{"compound": "hexagonal Sc₂InSe", "space_group": "#194", "system": "(101̄1) facet", "method": "r2SCAN+rVV10", "surface energy σ [J/m²]": 1.03}